Computed values

Crystal; Space group; Method; Result
Zr6NiGa2; P-62m, no. 189; r2SCAN; "cell volume V 179.4 Å³; number of atoms in the cell 9"
SnPb; P4/mmm, no. 123; LDA; "cell volume V (Z = 1) 54.73 Å³; volume per atom 27.36 Å³"
SnS (tin monosulfide); Pm-3m, no. 221; LDA; "cell volume V 40.81 Å³; number of formula units Z 1"
β-ZrSi; Cmcm; optB88-vdW; cell volume V (Z = 4) 142.3 Å³
Ca3NiMnO6; R-3c, no. 167; r²SCAN+U; "cell volume V (hexagonal axes) 757.0 Å³; number of formula units Z 6"
CaNi4P2; P42/mnm, no. 136; r2SCAN; cell volume V (Z = 2) 178.1 Å³
NaPSeTe; P3m1, no. 156; PBEsol; "cell volume V (Z = 1) 123.8 Å³; volume per atom 30.95 Å³"
Tl3(SeH)4; P-1, no. 2; r²SCAN+rVV10; cell volume V (11 atoms) 251.8 Å³
ZrPtCoZn; I-4m2, no. 119; PBEsol; "cell volume V 119.2 Å³; number of atoms in the cell 8"
AgHgF5; Immm, no. 71; PBEsol; cell volume V (14 atoms) 229.2 Å³
SrZnSi; P63/mmc; PBEsol; "cell volume V 138.6 Å³; number of formula units Z 2; volume per atom 23.10 Å³"
Rh3PtAl4; R-3m, no. 166; PET-OMat-S (machine-learned potential); "cell volume V (hexagonal axes) 332.0 Å³; number of atoms in the cell 24; volume per atom 13.83 Å³"
TiSiC2; P63mc, no. 186; MACE-MPA-0 (machine-learned potential); "cell volume V 92.51 Å³; number of formula units Z 2"
rutile titanium dioxide; P42/mnm, no. 136; PBEsol; "cell volume V 62.11 Å³; number of atoms in the cell 6"
TaAsO4; P21/c, no. 14; r2SCAN; "cell volume V 322.3 Å³; number of atoms in the cell 24"
U2S3OCl4; R3m, no. 160; HSE06+D3(BJ); cell volume V (hexagonal axes, Z = 3) 742.6 Å³
Ca2SbI; R-3m, no. 166; LDA; "cell volume V (hexagonal axes) 380.1 Å³; number of atoms in the cell 12"
CsCN7 (cesium 5-azidotetrazolate); P212121, no. 19; r2SCAN; cell volume V (36 atoms) 584.6 Å³
NdB4 (neodymium tetraboride); P4/mbm, no. 127; revPBE; "cell volume V 218.8 Å³; number of atoms in the cell 20"
NaCl-type tin arsenide; -; PW91; "cell volume V 201.0 Å³; number of atoms in the cell 8; volume per atom 25.12 Å³"
CeNi9Si4; I4/mcm, no. 140; r2SCAN; "cell volume V 682.1 Å³; number of atoms in the cell 56; volume per atom 12.18 Å³"
BaPbS4; C2, no. 5; r2SCAN; "cell volume V 334.1 Å³; number of formula units Z 2"
cubic samarium dihydride; -; MACE-MPA-0 (machine-learned potential); "cell volume V 155.9 Å³; number of atoms in the cell 12; volume per atom 12.99 Å³"
Ca2MgAl2Si3O12; P-1, no. 2; r2SCAN; "cell volume V (Z = 2) 429.2 Å³; volume per atom 10.73 Å³"
cubic perovskite AgZnF3; -; r²SCAN+rVV10; cell volume V (Z = 1) 62.30 Å³
LaTe3 (lanthanum tritelluride); Cmcm, no. 63; r²SCAN+rVV10; "cell volume V 517.3 Å³; number of formula units Z 4"
HfSn3O8; P-4m2, no. 115; PBE; cell volume V (12 atoms) 141.2 Å³
Ba5Se2S2Te; Immm, no. 71; r2SCAN; "cell volume V 734.2 Å³; number of atoms in the cell 20; volume per atom 36.71 Å³"
Zr2Si3C3Sn2; P3m1, no. 156; PBEsol; cell volume V (Z = 1) 162.0 Å³
FrHgPuSe3; Cmcm, no. 63; r²SCAN+rVV10; "cell volume V 779.3 Å³; number of atoms in the cell 24"
LiGaS2; I-42d; B3LYP; "cell volume V 331.2 Å³; number of formula units Z 4"
ZrNb7; P2/m, no. 10; SevenNet-0 (machine-learned potential); "cell volume V (8 atoms) 150.3 Å³; volume per atom 18.79 Å³"